Simulation summary

crystal, symmetry, case, method, remark, surface energy [J/m2]
Ga2Ir2Ta2Zr(10-11) surface, No. 166, slab thickness = 3.7 Å, PET-OMat-S (machine-learned potential), -, 1.91
AsCuGeTe(0001) surface, No. 160, -, r2SCAN, -, 0.45
BaBr3Na(001) surface, No. 63, -, r2SCAN, -, 0.26
HoRuSi(101) surface, No. 62, Ho termination above HoSi, r2SCAN, -, 1.33
Ag2Ca6Sr(010) surface, No. 12, Ag2Ca6Sr termination above Ag2Ca6Sr, r2SCAN, -, 0.58
H-BLaO3(11-2) surface, No. 11, -, r2SCAN+rVV10, -, 0.98
AuCu5, P-62m, "(10-10) surface, 3.9 Å film", PBEsol, -, 1.72
Zr2Au3Al4, Cmce, (101) surface, r2SCAN, -, 1.46
Cl4CsCu2Tl(010) surface, No. 23, slab thickness = 4.0 Å, PET-OMAD-S+D3(BJ) (machine-learned potential), -, 0.27
CrGeMnV(110) surface, No. 216, slab thickness = 4.1 Å, r2SCAN+rVV10, doubtful: it includes the strain energy of another functional's geometry, 1.95
Be24Mg6S5Se25(010) surface, No. 6, -, r2SCAN+rVV10, -, 0.76
BiInSe3(11-20) surface, No. 160, -, r2SCAN+rVV10, -, 0.57
epsilon-Bi2O3, Pccn, "(010) surface, ending in O over Bi", r2SCAN, -, 0.49
B4Mo(10-13) surface, No. 164, -, r2SCAN+rVV10, -, 3.33
BiO4Sc(131) surface, No. 65, -, r2SCAN, -, 0.86
Er2S2Se(010) surface, No. 71, -, r2SCAN+rVV10, -, 0.64
SiTi5(100) surface, No. 65, slab thickness = 9.8 Å, HISS, doubtful: it includes the strain energy of another functional's geometry, 1.92
Pb5STe4(010) surface, No. 12, slab thickness = 9.0 Å, rev-vdW-DF2, doubtful: it includes the strain energy of another functional's geometry, 0.40
CdHgO2, R-3m, "(11-20) surface, 7.0 Å film", SevenNet-l3i5 (machine-learned potential), -, 0.37
B2F8Fe(110) surface, No. 12, F termination above F and B, r2SCAN+U+rVV10, -, 0.11
CsGaBr4, Pnma, "(100) surface, 6.1 Å film", r2SCAN, -, 0.06
Nd2NCl3, Pbcn, "(110) surface, ending in half a plane of Cl over Cl", r2SCAN, -, 0.39
ScTa4C4, I4/m, "(310) surface, ending in Ta over ScTa2C4", r2SCAN, -, 2.08
Ba6OSb3(131) surface, No. 36, -, r2SCAN+rVV10, -, 0.46
beta-FeP4, C2/c, "(001) surface, no spin", r2SCAN, may be polar, 1.06
Zr4VMoC2N2, Pmma, (001) surface, r2SCAN, -, 1.31
GaO2Pd(21-30) surface, No. 194, -, r2SCAN, -, 1.30
AsCoLaN(101) surface, No. 129, La termination above Co, r2SCAN, -, 1.40
As2Fe4Lu(110) surface, No. 136, -, r2SCAN, -, 1.37
Al11NO15(110) surface, No. 1, -, r2SCAN, may be polar, 1.76
H8N4Th5(001) surface, No. 2, -, r2SCAN, -, 0.48
MoCr2Mn2, I4/mmm, (116) surface, r2SCAN+rVV10, -, 2.70